DFT results

Compound	Symmetry	System	observed	Method	Remark	Result
tetragonal Ce₂TaIr₄Si₃	P4̄m2	-	-	r²SCAN	-	magnetic moment per atom 0.00 μB/atom
AuSn	Pnma	-	-	r²SCAN	-	electronic DOS in a window of about ±0.2 eV centered on the Fermi energy 0.439 states/eV per atom
amorphous InGaZnO4	-	Se on Ga's site, mean over sites	-	HSE06	this method missed its lab check; a learned potential made the glass	E_vert(+2→+1) referenced to the valence band maximum 2.10 eV; vertical (Franck–Condon) +2 → +1 transition level below the CBM 0.63 eV; E_vert(0→+1) referenced to the valence band maximum 0.93 eV; vertical (Franck–Condon) 0 → +1 transition level below the CBM 1.76 eV
Ag2ZnPbTe4	I-42m	at 3 GPa	-	r²SCAN	-	cell parameter a 6.245 Å; c 12.73 Å; mass density 6.679 g/cm^3; average nearest-neighbour interatomic distance 2.665 Å; min. Ag–1NN distance 2.707 Å; longest Ag bond length in the first coordination shell 2.707 Å
hexagonal V₅CAs₃	P6₃/mcm	-	-	PBEsol	-	G-modulus 86 GPa; Young's modulus of elasticity 224 GPa
MgHfBi	P4/nmm	(100) surface, 4.3 Å film	-	r2SCAN+SOC	-	vacuum work function 3.81 eV
rhombohedral Al₃O₃N	R3̄m	H interstitial, in the growth that favours it most	-	r2SCAN with HSE06 band edges	-	E_form (E_F at midgap) 1.84 eV
orthorhombic CsDy₃Se₅	Pnma	(001) surface	-	r2SCAN+rVV10	-	surface energy σ 0.55 J m⁻²
Pb2O3	R-3c	-	-	r²SCAN	-	Pb–O nearest-neighbor distance 2.17 Å
melt-quenched amorphous Sr₂₀Ti₂₀O₆₀	-	Ag interstitial	-	HSE06	this method missed its lab check; a learned potential made the glass; often inside a band	spread (1σ) across sites of the vertical defect level above E_v for charge +2 to +3 0.21 eV; spread (1σ) across sites of the vertical defect level above E_v for charge +1 to +2 0.24 eV; spread (1σ) across sites of the vertical defect level above E_v for charge 0 to -1 0.25 eV
orthorhombic Rb₂PdF₂Cl₂	Pmm2	neutral Cl vacancy defect, 28-atom cell	-	DD-r2SCANH	doubtful	calculated maximum gap around the Fermi energy 5.128 eV
orthorhombic Li₃GaF₆ (lithium hexafluorogallate)	Pna2₁	-	-	HSE06	-	calculated E_g^dir 9.31 eV; calculated energy gap including spin-orbit interaction 9.31 eV
monoclinic Zn₂PdIrS₅	Pm	-	-	r2SCAN+rVV10	-	formation energy ΔE_cp relative to the most competing phases 78 meV atom⁻¹; DOS at the Fermi level 0.05 per eV per atom
rhombohedral Pb₂InUS₆	R3	-	-	r2SCAN+rVV10	-	magnetic moment per atom 0.00 μB/atom
monoclinic Ba₈Au₂Ge	Cm	-	-	r²SCAN	-	electric field gradient V_zz at Ge 3.37 ×10²¹ V/m²; EFG asymmetry parameter η at the Ge site 0.09; Ge quadrupolar coupling magnitude 16.0 MHz; highest-frequency Ge NQR line 2.66 MHz
orthorhombic SeF₄ (selenium tetrafluoride)	P2₁2₁2₁	-	-	HSE06+D3	-	magnetic moment per atom 0.00 μB/atom
monoclinic C₁₈H₁₆N₄O	C2/c	-	-	r2SCAN+rVV10	-	number of electrons in occupied 2p states per N atom 3.4; N 2p-band center vs. VBM (occupied states) -4.88 eV
triclinic PdB₂S₄O₁₆	P1̄	-	-	r2SCAN+rVV10	-	number of electrons in occupied 2p states per O atom 4.6; O 2p-band center vs. VBM (occupied states) -4.49 eV
orthorhombic SrFeRhAs₂	F222	F222 order	-	PBEsol+DMFT	-	long-time d-shell moment in the paramagnet (maximum over sites) 0.348 Bohr magnetons; largest instantaneous d-shell magnetic moment 1.812 Bohr magnetons; quasiparticle mass enhancement 1/Z 1.267
KCuS	Pnma	N on S's site	-	r2SCAN+rVV10 with HSE06 band edges	-	E(+/0) - E_VBM 0.14 eV; E_CBM - E(+/0) 2.80 eV; E(0/-) - E_VBM 1.89 eV; E_CBM - E(0/-) 1.05 eV
Ca6Mg5Ga	Immm	-	-	r²SCAN	-	calculated E_g 0.00 eV
hexagonal MnCoGe	P6̄2m	-	MnCoGe (TiNiSi type, Pnma): saturation moment per atom 1.29 μB	r²SCAN	-	magnetic moment per atom 1.37 μB/atom
HfNi3Pt4	I4/mmm	-	-	r²SCAN	-	plasma frequency ω_p 3.28 eV; √⟨v_F²⟩ 2.48 ×10⁵ m/s; λ × ρ_0 14.0 ×10⁻¹⁶ Ω m²; smallest intraband plasma frequency 2.71 eV; largest principal plasma frequency 3.52 eV; best-axis ρλ 12.1 ×10⁻¹⁶ Ω m²
Li10PbSi2O10	C2/m	-	-	r²SCAN	-	formation enthalpy -2.36 eV per atom
hexagonal Co₃InSn₂	P6/mmm	(0001) surface	-	r²SCAN	on (0001), O next to Co and Sn, H to Co	E_a(H₂O* dissociation, r2SCAN) 0.70 eV; activation barrier E_a for dissociative adsorption of H₂O(g) calculated with the r2SCAN functional 0.47 eV; r²SCAN transition state energy for dissociative chemisorption of H₂O 0.474 eV
orthorhombic YAgInSn	Pmmm	-	-	r²SCAN	-	atomic volume 23.2 Å³/atom
tetragonal Mn₂GeO₄ (manganese orthogermanate)	I4̄2d	-	-	HSE06	-	calculated E_g^dir 3.30 eV; calculated energy gap including spin-orbit interaction 3.21 eV
CuAg2Au5	I4/mmm	-	-	r²SCAN	-	G-modulus 28.0 GPa; Young's modulus of elasticity 78.8 GPa; Poisson's ratio ν 0.41; mass density 15.7 g/cm^3; bulk modulus of elasticity 140 GPa; universal anisotropy factor A_U 0.89
monoclinic Mg₂Sn₂Bi	P2₁/m	-	-	r2SCAN+rVV10	-	Mg–Sn nearest-neighbor distance 3.02 Å; Mg–Bi nearest-neighbor distance 3.10 Å
PtCuAu2	P4/mmm	-	-	r²SCAN	-	electric field gradient V_zz at Cu 0.77 ×10²¹ V/m²; EFG asymmetry parameter η at the Cu site 0.00; Cu quadrupolar coupling magnitude 4.11 MHz; highest-frequency Cu NQR line 2.05 MHz
NiAuIn2	Imm2	-	-	r²SCAN	-	free-carrier plasma energy without interband screening 6.50 eV; smallest eigenvalue of the unscreened plasma frequency tensor 5.79 eV; lowest plasmon energy ħω_pl 12.11 eV; −ε_1/ε_2 at 633 nm 0.26; solar absorptivity of the opaque material 34 %; visible light transmittance of a 10 nm film 24 %
monoclinic C₄H₃ClO₄	P2₁/c	-	-	r2SCAN+rVV10	-	electric field gradient V_zz at Cl 36.4 ×10²¹ V/m²; EFG asymmetry parameter η at the Cl site 0.20; Cl quadrupolar coupling magnitude 72.0 MHz; highest-frequency Cl NQR line 36.2 MHz